Within r²SCAN, Ca₂InTaO₆ (C2/m) is found to have an energy above hull (E_hull) of 30 meV/atom, an E_coh of 6.11 eV per atom, a ρ of 6.19 g/cm3 and a DFT+SOC formation energy of -2.950 eV per atom. Within HSE06+D3(BJ), WCl₃Br (C2/m) is found to have a calculated gap between the highest occupied and lowest unoccupied levels of 1.093 eV. Within r²SCAN, Mg₆Bi₂AsN (Fm3̄m) is found to have an incompressibility of 62 GPa. Ca₄As₃ (Pbam) was studied in r2SCAN+rVV10, where its G-modulus equals 30.5 GPa, its Young modulus equals 75.0 GPa, its Poisson ratio (ν) equals 0.23, its ρ equals 3.58 g/cm3, its inverse volume compressibility equals 45.4 GPa and its Ranganathan–Ostoja-Starzewski anisotropy index equals 0.14.